First-principles data

Crystal & Space group & Theory & Formation energy [eV/atom] \\
\hline
InMgRh2 & Fm-3m & r2SCAN & -0.60 \\
B2CHf3 & I4/mmm & rSCAN & -0.71 \\
Bi7In3Mg2Ta3 & P4/nmm & r2SCAN & -0.02 \\
Ca3Pt4Y & I4/mmm & r2SCAN & -1.04 \\